Simulation summary

r2SCAN+U+rVV10 gives CsSrMnI6 [P1] a formation energy relative to the convex hull of 55 meV/atom, a density of 4.34 g cm⁻³ and a formation energy with SOC of -1.285 eV per atom.

DFT (r2SCAN) predicts that Li2Ti2CoRhSi2 [P-4m2] has a formation energy relative to the convex hull of 7 meV/atom, a cohesive energy of the solid of 4.71 eV per atom and a density of 5.51 g cm⁻³.

r2SCAN+rVV10 predicts that Rb$_{3}$PrBi$_{2}$S$_{6}$ (rubidium praseodymium bismuth sulfide) [C2/m] (remark: 4f levels left out) has a formation energy relative to the convex hull of 0.0 meV/atom, a density of 4.85 g cm⁻³ and a formation energy with SOC of -1.281 eV per atom.

DFT (r2SCAN) gives Ga$_{3}$AlP$_{4}$ (gallium aluminum phosphide) [P$\bar{4}$3m] a formation energy relative to the convex hull of 3 meV/atom, a cohesive energy of the solid of 3.78 eV per atom and a density of 3.67 g cm⁻³.

r2SCAN+rVV10 gives Li$_{2}$Tl$_{2}$NpTe$_{4}$ (lithium thallium neptunium telluride) [C2/m] a formation energy relative to the convex hull of 47 meV/atom, a cohesive energy of the solid of 3.41 eV per atom, a density of 7.02 g cm⁻³ and a formation energy with SOC of -0.831 eV per atom.

r2SCAN+rVV10 gives RbHgSbSe3 [P21/c] a formation energy relative to the convex hull of 0.0 meV/atom, a cohesive energy of the solid of 2.71 eV per atom, a density of 5.79 g cm⁻³ and a formation energy with SOC of -0.633 eV per atom.

In experiments on Tl2PbGeS4 (P21/c), the density is 6.38 g/cm³ (monoclinic, calculated from X-ray cell). r2SCAN+rVV10 gives Tl2PbGeS4 [P21/c] a formation energy relative to the convex hull of 0.0 meV/atom, a cohesive energy of the solid of 3.58 eV per atom, a density of 6.44 g cm⁻³ and a formation energy with SOC of -0.492 eV per atom.

r2SCAN+rVV10 gives NiPS$_{3}$ [C2/m] a formation energy relative to the convex hull of 0.0 meV/atom, a cohesive energy of the solid of 3.97 eV per atom and a density of 3.33 g cm⁻³.

r2SCAN+U+rVV10 gives MnSnBr4 [C2/m] a formation energy relative to the convex hull of 43 meV/atom, a density of 4.48 g cm⁻³ and a formation energy with SOC of -0.995 eV per atom.

r2SCAN+rVV10 gives BaSr$_{3}$Bi$_{2}$O (barium strontium bismuth oxide) [I4mm] a formation energy relative to the convex hull of 0.0 meV/atom, a cohesive energy of the solid of 4.05 eV per atom, a density of 6.07 g cm⁻³ and a formation energy with SOC of -1.745 eV per atom.

DFT (r2SCAN) predicts that CsTcF$_{5}$ (cesium technetium fluoride) [Pmc2$_{1}$] has a formation energy relative to the convex hull of 0.0 meV/atom, a cohesive energy of the solid of 4.35 eV per atom and a density of 4.16 g cm⁻³.

r2SCAN+rVV10 gives Rb$_{2}$TlTaS$_{4}$ (rubidium thallium tantalum sulfide) [I$\bar{4}$] a formation energy relative to the convex hull of 89 meV/atom, a cohesive energy of the solid of 4.26 eV per atom, a density of 4.26 g cm⁻³ and a formation energy with SOC of -1.156 eV per atom.

r2SCAN+rVV10 gives C2H5N9Te [P21/c] a formation energy relative to the convex hull of 520 meV/atom, a cohesive energy of the solid of 3.94 eV per atom, a density of 2.32 g cm⁻³ and a formation energy with SOC of 0.346 eV per atom.

r2SCAN+rVV10 gives monoclinic Dy1 Rb3 Tb2 Te6 [C2/m, no. 12] (remark: 4f levels left out) a formation energy relative to the convex hull of 0.0 meV/atom, a density of 5.65 g cm⁻³ and a formation energy with SOC of -1.641 eV per atom.

r2SCAN+rVV10 gives C$_{7}$H$_{8}$N$_{2}$ [I$\bar{4}$] a formation energy relative to the convex hull of 145 meV/atom, a cohesive energy of the solid of 4.90 eV per atom and a density of 1.32 g cm⁻³.

DFT (r2SCAN) gives PdSb$_{2}$O$_{6}$ [P4$_{2}$/mnm] a formation energy relative to the convex hull of 0.0 meV/atom, a cohesive energy of the solid of 4.15 eV per atom, a density of 6.89 g cm⁻³ and a formation energy with SOC of -1.224 eV per atom.

r2SCAN+rVV10 gives HgGa2Br8 [C2/c] a formation energy relative to the convex hull of 0.0 meV/atom, a cohesive energy of the solid of 2.51 eV per atom, a density of 4.74 g cm⁻³ and a formation energy with SOC of -0.812 eV per atom.

r2SCAN+rVV10 predicts that C$_{18}$H$_{16}$ [P2$_{1}$/c] has a formation energy relative to the convex hull of 141 meV/atom, a cohesive energy of the solid of 5.19 eV per atom and a density of 1.32 g cm⁻³.

In the lab, CaPdF6 (LiSbF6 type, R-3) shows a density of 3.81 g/cm³ (X-ray). DFT (r2SCAN) gives CaPdF$_{6}$ (calcium palladium fluoride) [P$\bar{3}$1c] a formation energy relative to the convex hull of 0.0 meV/atom, a cohesive energy of the solid of 3.96 eV per atom and a density of 3.84 g cm⁻³.

r2SCAN+rVV10 gives NaLiZn2Cl6 [C2/c] a formation energy relative to the convex hull of 14 meV/atom, a cohesive energy of the solid of 3.10 eV per atom and a density of 2.77 g cm⁻³.

r2SCAN+rVV10 gives Ba$_{2}$PbUS$_{6}$ (barium lead uranium sulfide) [C2/m] a formation energy relative to the convex hull of 27 meV/atom, a cohesive energy of the solid of 4.89 eV per atom, a density of 5.38 g cm⁻³ and a formation energy with SOC of -1.679 eV per atom.

DFT (r2SCAN) gives Yb$_{6}$IrO$_{12}$ (ytterbium iridium oxide) [R$\bar{3}$] a formation energy relative to the convex hull of 0.0 meV/atom, a cohesive energy of the solid of 5.75 eV per atom, a density of 9.71 g cm⁻³ and a formation energy with SOC of -2.983 eV per atom.

r2SCAN+rVV10 predicts that BaBi$_{2}$F$_{12}$ (barium bismuth fluoride) [P$\bar{1}$] has a formation energy relative to the convex hull of 0.0 meV/atom, a cohesive energy of the solid of 3.73 eV per atom, a density of 6.05 g cm⁻³ and a formation energy with SOC of -2.469 eV per atom.

r2SCAN+rVV10 predicts that Rb$_{2}$Bi$_{2}$NpS$_{6}$ (rubidium bismuth neptunium sulfide) [C2/m] has a formation energy relative to the convex hull of 0.0 meV/atom, a cohesive energy of the solid of 3.93 eV per atom, a density of 5.08 g cm⁻³ and a formation energy with SOC of -1.127 eV per atom.